## trigonal Hf4S7Se in P3m1
r²SCAN+rVV10 results
unit-cell volume: 271.9 Å³
number of formula units Z: 1

## WMoO6 in P21/m
PET-MAD-S 1.6 (machine-learned potential) results
unit-cell volume: 225.3 Å³
number of atoms in the cell: 16

## tetragonal copper beryllium gallium telluride (CuBe2GaTe4) in I-4
HSE06+D3 results
unit-cell volume: 377.0 Å³
number of atoms in the cell: 16
volume per atom: 23.56 Å³

## trigonal gallium indium antimonide (GaInSb2) in P3m1
DFT-LDA results
unit-cell volume: 122.8 Å³
number of atoms in the cell: 4

## NaScSi2O6 in C2/c
r2SCAN meta-GGA results
unit-cell volume: 456.0 Å³
number of formula units Z: 4
volume per atom: 11.40 Å³

## tetragonal titanium nickel silicide (TiNiSi4) in P4/mmm
SCAN+rVV10 results
unit-cell volume: 86.50 Å³
number of atoms in the cell: 6

## monoclinic InSbOF5 in C2/m
SevenNet-0 (machine-learned potential) results
unit-cell volume (32 atoms): 505.9 Å³

## orthorhombic Na2SiO3 in Cmc21
DFT (PBEsol) results
unit-cell volume: 310.0 Å³
number of atoms in the cell: 24
volume per atom: 12.91 Å³

## hexagonal titanium niobium nitride (TiNb2N3) in P-6m2
r2SCAN meta-GGA results
unit-cell volume: 62.89 Å³
number of atoms in the cell: 6

## trigonal magnesium bismuth oxide (MgBi2O6) in P-31m
r2SCAN meta-GGA results
unit-cell volume (Z = 1): 115.9 Å³

## orthorhombic CaCl2 in Pnnm
BLYP results
unit-cell volume (6 atoms): 181.5 Å³

## trigonal Li3Sc3C2Cl4 in P-3m1
r2SCAN meta-GGA results
unit-cell volume: 185.6 Å³
number of formula units Z: 1

## tetragonal strontium scandium oxide (Sr2Sc2O5) in P4/mmm
vdW-DF2 results
unit-cell volume (Z = 1): 139.0 Å³

## cubic neodymium boride (NdB6) in Pm-3m
PBE+D3 results
unit-cell volume (7 atoms): 69.16 Å³

## rhombohedral copper sulfide (CuS) in R3m
DFT (PBEsol) results
unit-cell volume (hexagonal axes): 503.0 Å³
number of formula units Z: 15

## chalcopyrite NaPN2
r2SCAN meta-GGA results
unit-cell volume: 171.2 Å³
number of formula units Z: 4

## monoclinic Ti-Zn compound TiZn5 in P2/m
PET-OMAD-S (machine-learned potential) results
unit-cell volume: 85.06 Å³
number of atoms in the cell: 6

## GeO2 in I-42d
r²SCAN+rVV10 results
unit-cell volume (Z = 4): 185.9 Å³
volume per atom: 15.49 Å³

## monoclinic Cd2HgZn2SeS4 in Cm
DFT (PBEsol) results
unit-cell volume: 472.6 Å³
number of atoms in the cell: 20

## Heusler Ni2NbGa
DFT (PBEsol) results
unit-cell volume (16 atoms): 206.6 Å³

## rhombohedral calcium iron oxide (CaFe2O4) in R-3m
r2SCAN meta-GGA results
unit-cell volume (hexagonal axes): 259.1 Å³
number of formula units Z: 3
volume per atom: 12.34 Å³

## triclinic La2MnSiO6 in P-1
SevenNet-l3i5 (machine-learned potential) results
remark: not the ground state
unit-cell volume: 120.0 Å³
number of atoms in the cell: 10

## monoclinic AlGa5P4As2 in Cm
DFT (PBEsol) results
unit-cell volume (Z = 2): 503.6 Å³
volume per atom: 20.98 Å³

## monoclinic Y-Mg-Ni compound Y2Mg3Ni2 in C2/m
r2SCAN meta-GGA results
unit-cell volume: 292.2 Å³
number of atoms in the cell: 14